DFT results

KFePdF6 (I4/mmm) was studied in r²SCAN+U, by a search for non-collinear orders, where its M_tot (noncollinear) equals 0.00 μB per formula unit.